DFT results

Compound & Symmetry & Theory & Result \\
\hline
SrCaRu$_{2}$Pb$_{4}$O$_{12}$ & P-1 & DFT-r2SCAN & volume of the conventional unit cell 284.5 Å³; number of formula units Z 1 \\
Y3InC & Pm-3m & r2SCAN+rVV10 & unit-cell volume (5 atoms) 118.0 Å³ \\
Ra$_{2}$SrMoO$_{6}$ & R-3 & r2SCAN+U & volume of the unit cell (hexagonal axes) 489.6 Å³; number of atoms in the cell 30 \\
SbGa$_{7}$PAs$_{7}$ & Cm & PBE+D4 & volume of the conventional unit cell 741.8 Å³; number of formula units Z 2; volume per atom 23.18 Å³ \\
ScNbCo2Sn2 & R3m & PET-OMat-S (machine-learned potential) & volume of the conventional unit cell (hexagonal axes) 335.1 Å³; number of formula units Z 3 \\
V$_{2}$O$_{5}$ (vanadium pentoxide) & P2$_{1}$/m & r2SCAN+rVV10 & cell volume V 180.6 Å³; number of formula units Z 2; volume per atom 12.90 Å³ \\
CaCuAgIn & F-43m & MS1 & volume of the unit cell 320.9 Å³; number of atoms in the cell 16 \\
LiZrIrGe & F-43m & DFT (LDA) & unit cell volume 235.9 Å³; number of formula units Z 4 \\
CsDyCdSe$_{3}$ & Cmcm & BEEF-vdW & unit cell volume 801.4 Å³; number of atoms in the cell 24 \\
Ac2GaN3 & Cmcm & r2SCAN+rVV10 & unit cell volume (Z = 4) 396.0 Å³ \\
GaB$_{3}$N$_{2}$P$_{2}$ & P-6m2 & DFT (LDA) & unit-cell volume (8 atoms) 105.4 Å³ \\
NaBH$_{4}$ (sodium borohydride) & F-43m & DFT-PBE & volume of the unit cell (24 atoms) 254.2 Å³ \\
GdGe₃₉SbTe₈Se₃₁ & P1, #1 & DFT-r2SCAN & unit cell volume 2073 Å³; number of atoms in the cell 80 \\
rock-salt HfN & Fm-3m & CHGNet 0.3.0 (machine-learned potential) & conventional cell volume (Z = 4) 93.10 Å³; volume per atom 11.64 Å³ \\
PtNi$_{3}$ & R-3m & EAM (force field) & cell volume V (hexagonal axes, 12 atoms) 141.5 Å³; volume per atom 11.79 Å³ \\
ZnLa$_{2}$TiO$_{6}$ & R-3 & DFT-r2SCAN & unit cell volume (hexagonal axes, 30 atoms) 369.3 Å³ \\